Simulation summary

## ZnV3(P2O7)2 (P21/c)
r2SCAN+U results
mean Bader charge (Zn): 1.47 e
mean Bader charge (V): 1.58 e
mean Bader charge (P): 3.88 e
mean Bader charge (O): -1.55 e

## LaCr4C4 (No. 87)
DFT (r2SCAN) results
mean Bader charge (La): 1.60 e
mean Bader charge (Cr): 1.18 e
mean Bader charge (C): -1.58 e

## NdTaO4 (P21/c)
DFT (r2SCAN) results
mean Bader charge (Nd): 2.27 e
mean Bader charge (Ta): 3.03 e
mean Bader charge (O): -1.33 e

## RaAu2F8 (No. 82)
DFT (r2SCAN) results
mean Bader charge (Ra): 1.82 e
mean Bader charge (Au): 1.54 e
mean Bader charge (F): -0.61 e